First-principles data

Calculations on FePd12In3 (space group P4/mmm) with r2SCAN yield an E_form of -0.39 eV/atom.